DFT results

At the optPBE-vdW level, Ni2AuIn (P4/mmm) shows a cell volume V of 60.31 Å³ and a number of atoms in the cell of 4.